Compound, Space group, Case, Method, Remark, Result
α-quartz SiO2, -, F-for-O substitution next to a P-for-Si substitution (F_O–P_Si), HSE06 hybrid DFT, F_O–P_Si(+2) may not be converged, association energy for EF at the VBM (isolated defects minus complex) -0.92 eV
zinc-blende GaAs, -, C-for-As substitution next to a Te-for-As substitution (C_As–Te_As), r2SCAN meta-GGA, -, association energy for (C_As-Te_As)^0 formed from C_As^1- + Te_As^1+ (isolated defects minus complex) 0.34 eV
monoclinic HfO2, -, S-for-O substitution next to a Si-for-Hf substitution (S_O–Si_Hf), r2SCAN meta-GGA, the host may rearrange around S_O–Si_Hf(+8); S_O–Si_Hf(+8) may not be converged; S_O(+8) may not be converged; a level of S_O–Si_Hf may be missing, association energy for (S_O-Si_Hf)^8+ formed from S_O^8+ + Si_Hf^0 (isolated defects minus complex) 3.31 eV
HfZrO4, "Pc, No. 7", "F-for-O substitution next to a vacant Hf site (F_O–Va_Hf), ordered alloy", HSE06 hybrid DFT, the host may rearrange around F_O–v_Hf(0); F_O–v_Hf can rearrange into a lower defect; the host may rearrange around v_Hf(-1); v_Hf can rearrange into a lower defect, association energy for (F_O-Va_Hf)^0 formed from F_O^1+ + Va_Hf^1- (isolated defects minus complex) 0.94 eV
hexagonal La2O3, P-3m1, Ge on La's site next to a vacancy of La, HSE06 hybrid DFT, Ge_La–v_La can rearrange into a lower defect, association energy for (Ge_La-Va_La)^2- formed from Ge_La^1+ + Va_La^3- (isolated defects minus complex) 0.79 eV
monoclinic ZrO2, P21/c, Ca on Zr's site next to Cl on O's site, PBE0, -, association energy for (Ca_Zr-Cl_O)^1- formed from Ca_Zr^2- + Cl_O^1+ (isolated defects minus complex) 0.95 eV; association energy for (Ca_Zr-Cl_O)^2- formed from Ca_Zr^2- + Cl_O^0 (isolated defects minus complex) 0.76 eV
corundum (Al2O3), -, Cl-for-O substitution next to a Zr-for-Al substitution (Cl_O–Zr_Al), HSE06 hybrid DFT, some electrons of Cl_O–Zr_Al(-3) may be the host's own; the host may rearrange around Cl_O(-1), association energy for EF at the CBM (isolated defects minus complex) 1.30 eV
c-BN, -, Be-for-B substitution next to a vacant N site (Be_B–Va_N), HSE06 hybrid DFT, Be_B–v_N(-2) has rearranged away from the named sites; v_N can rearrange into a lower defect, association energy for EF at the CBM (isolated defects minus complex) 0.14 eV
β-Si3N4, -, Mg-for-Si substitution next to interstitial O (Mg_Si–O_i), HSE06 hybrid DFT, the host may rearrange around Mg_Si–O_i(-4); Mg_Si–O_i(-4) may not be converged; Mg_Si–O_i can rearrange into a lower defect; the host may rearrange around O_i(-2), association energy for EF at the CBM (isolated defects minus complex) -1.33 eV
4H-SiC, -, B-for-C substitution next to a N-for-C substitution (B_C–N_C), HSE06 hybrid DFT, -, association energy for EF at the VBM (isolated defects minus complex) 0.03 eV; association energy for EF at midgap (isolated defects minus complex) 0.52 eV; association energy for EF at the CBM (isolated defects minus complex) 0.52 eV; association energy for neutral defects (isolated defects minus complex) 3.07 eV
bixbyite In2O3, "Ia-3, No. 206", Mg-for-In substitution next to a N-for-O substitution (Mg_In–N_O), HSE06 hybrid DFT, -, association energy for EF at midgap (isolated defects minus complex) 2.24 eV; association energy for EF at the CBM (isolated defects minus complex) -0.80 eV; association energy for neutral defects (isolated defects minus complex) 1.39 eV
β-Ga2O3, C2/m, N on O's site next to interstitial Ga, r2SCAN meta-GGA, -, association energy for (N_O-Ga_i)^2+ formed from N_O^1- + Ga_i^3+ (isolated defects minus complex) 2.18 eV; association energy for (N_O-Ga_i)^0 formed from N_O^1- + Ga_i^1+ (isolated defects minus complex) 1.03 eV